Computed values

Mg4Ir7Ge6 in Im-3m; r²SCAN; volume of the conventional unit cell (Z = 2) 530.4 Å³
gamma-silicon nitride in Fd-3m; CHGNet 0.3.0 (machine-learned potential); volume of the conventional unit cell 471.3 Å³; number of atoms in the cell 56; volume per atom 8.417 Å³
Zn2GaPN4 in Pmn21; r²SCAN; volume of the conventional unit cell 169.8 Å³; number of formula units Z 2
titania (TiO2) in P6222; LDA; unit-cell volume (Z = 3) 172.8 Å³
GaAl3P3Sb in P3m1; r²SCAN; cell volume V 180.1 Å³; number of atoms in the cell 8
Sr4Cr5O9 in Cmmm; r2SCAN+rVV10; unit cell volume (36 atoms) 480.6 Å³
TaWMo in Fmm2; GGA-PBEsol; cell volume 193.6 Å³; number of formula units Z 4
TaNb4Mo in Cmmm; GGA-PBEsol; volume of the conventional unit cell 205.2 Å³; number of atoms in the cell 12